Simulation summary

Experiment gives Ag (Fm-3m) a plasma energy of 9.2 eV (Drude fit with constant interband permittivity).
Task: estimate the PBE+D3(BJ) result for Ag (Fm-3m).
Answer: density of states within about 0.2 eV of the Fermi energy 0.264 states/eV per atom, average Fermi velocity 14.19 10⁵ m/s, orientationally averaged unscreened plasma frequency 9.191 eV and direction-averaged resistivity scaling figure of merit (ρ0λ) 8.415 10⁻¹⁶ Ω m²

Task: estimate the DFT (PBEsol) result for rocksalt TiN (+1.5% (001) biaxial strain, out-of-plane dimension fixed).
Answer: density of states within about 0.2 eV of the Fermi energy 0.423 states/eV per atom, average Fermi velocity 7.027 10⁵ m/s, E(ε) − E(0) 9.015 meV per atom and average in-plane stress (σxx + σyy)/2 (tensile > 0) 10.36 GPa